{"formula": "AlGaSb2", "sg": "R3m, #160", "case": "-1.2% (0001) biaxial strain", "xc": "PET-MAD-S 1.6 (machine-learned potential)", "mean atomic volume [Å³ per atom]": 28.7}